1. CaYPtSi$_{3}$ in Imm2: r²SCAN resistivity–mean free path product along the worst axis 23.2 ×10⁻¹⁶ Ω m²
2. SrCaZn$_{2}$Ge$_{2}$ in P$\bar{3}$m1: r²SCAN resistivity–mean free path product along the worst axis 185 ×10⁻¹⁶ Ω m²
3. MoRh$_{6}$Ir$_{2}$ in C2/m: r²SCAN resistivity–mean free path product along the worst axis 10.3 ×10⁻¹⁶ Ω m²
4. Ti$_{6}$SiN$_{4}$ in Cmcm: r²SCAN resistivity–mean free path product along the worst axis 18.4 ×10⁻¹⁶ Ω m²
5. NiPd$_{6}$Sn in P4/mmm: r²SCAN resistivity–mean free path product along the worst axis 14.3 ×10⁻¹⁶ Ω m²
6. Ca$_{2}$MgCu$_{3}$Sn$_{4}$ in P$\bar{4}$m2: r²SCAN resistivity–mean free path product along the worst axis 27.9 ×10⁻¹⁶ Ω m²
7. LaPt$_{2}$Sn in P6$_{3}$/mmc: r²SCAN resistivity–mean free path product along the worst axis 17.4 ×10⁻¹⁶ Ω m²
8. Ba$_{2}$MgZn$_{3}$Si$_{4}$ in P$\bar{4}$m2: r²SCAN resistivity–mean free path product along the worst axis 166 ×10⁻¹⁶ Ω m²
9. Sc2ZrRu3 in P-3m1: r²SCAN resistivity–mean free path product along the worst axis 10.6 ×10⁻¹⁶ Ω m²
10. YMg2Zn in Cmcm: r²SCAN resistivity–mean free path product along the worst axis 30.7 ×10⁻¹⁶ Ω m²
11. Tl$_{2}$MnSb$_{2}$S$_{6}$ in C2/m: r²SCAN+rVV10 resistivity–mean free path product along the worst axis 56.0 ×10⁻¹⁶ Ω m², transport spin polarization P$_{t}$ 44 %
12. CuSbTe3 in P21/m: r²SCAN+rVV10 resistivity–mean free path product along the worst axis 83.8 ×10⁻¹⁶ Ω m²
13. Au$_{2}$AgGa in P4/mmm: r²SCAN resistivity–mean free path product along the worst axis 11.0 ×10⁻¹⁶ Ω m²
14. BaSnP in P4/nmm: r²SCAN+rVV10 resistivity–mean free path product along the worst axis 72.5 ×10⁻¹⁶ Ω m²
15. CaIn$_{2}$Sb$_{2}$ in P6$_{3}$/mmc: r²SCAN+rVV10 resistivity–mean free path product along the worst axis 477 ×10⁻¹⁶ Ω m²
16. YbFe$_{2}$O$_{4}$ in C2/m: r²SCAN+U resistivity–mean free path product along the worst axis 631 ×10⁻¹⁶ Ω m²
17. Er$_{3}$Ru$_{4}$Si$_{12}$ in Cmce: r²SCAN resistivity–mean free path product along the worst axis 50.4 ×10⁻¹⁶ Ω m²
18. Zr$_{2}$WNi in P4/mmm: r²SCAN resistivity–mean free path product along the worst axis 13.8 ×10⁻¹⁶ Ω m²
19. NiBiSb in Pmn2$_{1}$: r²SCAN resistivity–mean free path product along the worst axis 16.7 ×10⁻¹⁶ Ω m²
20. ScAlB$_{4}$ in Pbam: r²SCAN resistivity–mean free path product along the worst axis 32.4 ×10⁻¹⁶ Ω m²
21. Pt$_{9}$Sn$_{2}$Sb in P4/mmm: r²SCAN resistivity–mean free path product along the worst axis 41.4 ×10⁻¹⁶ Ω m²
22. Sc6Pd2S in P21/c: r²SCAN resistivity–mean free path product along the worst axis 38.0 ×10⁻¹⁶ Ω m², transport spin polarization P$_{t}$ -11 %
23. Y$_{2}$RhCuAl$_{4}$ in Amm2: r²SCAN resistivity–mean free path product along the worst axis 39.1 ×10⁻¹⁶ Ω m²
24. Zr$_{6}$C$_{2}$N in P4$_{2}$/mnm: r²SCAN resistivity–mean free path product along the worst axis 15.6 ×10⁻¹⁶ Ω m²
25. SrRh$_{2}$InSi in P4/nmm: r²SCAN resistivity–mean free path product along the worst axis 21.8 ×10⁻¹⁶ Ω m²
26. YNiSi$_{3}$ in Cmmm: r²SCAN resistivity–mean free path product along the worst axis 49.0 ×10⁻¹⁶ Ω m²
27. K2YHfS4 in P2/m: r²SCAN resistivity–mean free path product along the worst axis 115 ×10⁻¹⁶ Ω m²
28. CrMo$_{2}$S$_{4}$ in C2/c: r²SCAN resistivity–mean free path product along the worst axis 121 ×10⁻¹⁶ Ω m², transport spin polarization P$_{t}$ 100 %
29. Ir3ZnB2 in Pmma: r²SCAN resistivity–mean free path product along the worst axis 24.3 ×10⁻¹⁶ Ω m²
30. FeRh$_{2}$Se$_{4}$ in Cm: r²SCAN resistivity–mean free path product along the worst axis 189 ×10⁻¹⁶ Ω m²
31. Sc$_{2}$MnAlC in P4/mmm: r²SCAN resistivity–mean free path product along the worst axis 35.8 ×10⁻¹⁶ Ω m²
32. Ca$_{6}$ZnAl in I4/mmm: r²SCAN resistivity–mean free path product along the worst axis 27.6 ×10⁻¹⁶ Ω m²